DFT results

* NbTaCN [P-6]: PET-OMat-S (machine-learned potential) unit cell volume 143.6 Å³, number of formula units Z 3